Crystal, Space group, System, Theory, Curie point from a fit to magnetic orderings [K], experiment
LiFe5O8, R3m, transition: Curie, "r2SCAN+U fit to orders, Monte Carlo", 624, "Li0.5Fe2.5O4 (alloy, inverse spinel): Curie temperature = 680 °C, or 953 K (pure compound)"
Mn2O7PV, Cm, -, "r2SCAN+U fit to orders, Monte Carlo", 48, -
Co2O5Rb3, Pm, transition: Curie, "r2SCAN+U fit to orders, Monte Carlo", 353, -
La4Fe3O12, C2, transition: Curie, "r2SCAN+U fit to orders, Monte Carlo", 66, -
CsFe2KO4, I-4, transition: Curie, "r2SCAN fit to orders, Monte Carlo", 1156, -
CrF6Na, R-3, -, "r2SCAN+U fit to orders, Monte Carlo", 3, -
Mn2NiO4, Imma, transition: Curie, "r2SCAN+U fit to orders, Monte Carlo", 230, Mn2NiO4 (Fd-3m): Curie temperature = 116 K (cation distribution parameter y = 0.93)
EuO4S, I41/a, transition: Curie, "r2SCAN fit to orders, Monte Carlo", 11, -
CoF6PdRb2, Fm-3m, transition: Curie, "r2SCAN+U fit to orders, Monte Carlo", 358, -
FeMg2O6Ru, R3, transition: Curie, "r2SCAN+U fit to orders, Monte Carlo", 437, -